DFT (r2SCAN) run on GeRuSe (Pmn2_1, no. 31) finished: non-polar reference's energy above the crystal = 369 meV/atom